At the r2SCAN+rVV10 level, Ti3PtN (R-3c) shows a cell volume (hexagonal axes) of 405.6 Å³, a number of formula units Z of 6 and a volume per atom of 13.52 Å³.

According to r²SCAN, L21 MnCu2In has a cell volume (Z = 4) of 234.7 Å³ and a volume per atom of 14.67 Å³.